Calculated properties

According to Tersoff (force field), CSi2 in P-3m1 has a volume of the conventional unit cell (6 atoms) of 76.68 Å³.

According to DFT-PBEsol, S2Te5Zn7 in R3m has a unit-cell volume (hexagonal axes, 42 atoms) of 1067 Å³.

According to r2SCAN+rVV10, monoclinic BiBr6Cs3 has a unit cell volume of 3202 Å³, a number of atoms in the cell of 80 and a volume per atom of 40.02 Å³.

According to PET-OMAD-S (machine-learned potential), PbSnTe2 in R-3m has a unit cell volume (hexagonal axes) of 772.6 Å³, a number of atoms in the cell of 24 and a volume per atom of 32.19 Å³.

At the DFT-PBE level, Ag2CuTaSe4 in P-42m shows a volume of the conventional unit cell of 225.7 Å³, a number of formula units Z of 1 and a volume per atom of 28.21 Å³.

At the DFT-r2SCAN level, Ca6CoN6V in R3 shows a unit cell volume (hexagonal axes, 42 atoms) of 651.8 Å³.

According to DFT-PBEsol, Hf2N2O in C2/m has a unit cell volume (Z = 4) of 265.5 Å³.

At the DFT-PBEsol level, AcCuO3 in Pm-3m shows a unit cell volume (Z = 1) of 58.80 Å³.

At the DFT-HSE06 level, FeIr3 in Pm-3m (remark: not the ground state; doubtful) shows a volume of the conventional unit cell (Z = 1) of 52.46 Å³ and a volume per atom of 13.12 Å³.

At the SevenNet-0 (machine-learned potential) level, BrCl5Rb2Ru in I4mm shows a volume of the conventional unit cell of 541.3 Å³ and a number of formula units Z of 2.

At the DFT-PBEsol level, Al5N2P3 in R3m shows a cell volume (hexagonal axes) of 482.4 Å³, a number of atoms in the cell of 30 and a volume per atom of 16.08 Å³.

At the DFT-r2SCAN level, BCu2GaSe4 in Ama2 shows a unit cell volume (32 atoms) of 621.4 Å³.

According to DFT-HSE06, C3NbTi3 in Cmcm has a unit cell volume (28 atoms) of 321.5 Å³.

At the DFT-r2SCAN level, Os2Si2Zr in Pbcm shows a unit cell volume (Z = 4) of 298.8 Å³.

According to vdW-DF-cx, Ta2Co in I4/mcm has a volume of the unit cell of 182.1 Å³ and a number of formula units Z of 4.

At the DFT-PBEsol level, CrFe4Ni in F-43m (remark: doubtful) shows a volume of the unit cell (Z = 4) of 266.6 Å³.